DFT results

Formula; Space group; Theory; Result
BiMg2IrO8; Cmmm, no. 65; DFT-r2SCAN; "entropy of lattice vibrations at 50 K 14 J/(mol K); entropy of lattice vibrations at 100 K 50 J/(mol K); entropy of lattice vibrations at 200 K 137 J/(mol K); entropy of lattice vibrations at 298 K 216 J/(mol K); entropy of lattice vibrations at 600 K 392 J/(mol K); entropy of lattice vibrations at 1000 K 538 J/(mol K)"
TiCrP; P-62m, no. 189; DFT-r2SCAN; "specific heat capacity at 300 K 0.505 kJ/(kg K); electronic part of the specific heat 0.9 J/(mol K)"